crystal; space group; method; remark; theoretical band gap [eV]
AlCu3O6Sc; #160; DFT-PBEsol; -; 0.00
Al3RhSc3Si2; #189; vdW-DF2; -; 0.00
Cl6LiRb2Rh; #164; DFT-HSE06; -; 3.33
Al8CoCr2Fe; #139; HISS; not the ground state; 0.00